We ran PBEsol+DMFT on Ta$_{4}$WMoRu$_{2}$ (Amm2, orthorhombic) and found that its max. long-lived d moment (PM state) is 0.059 Bohr magnetons, its largest instantaneous d-electron local moment is 1.684 Bohr magnetons and its quasi-particle mass in units of the bare band mass is 1.055.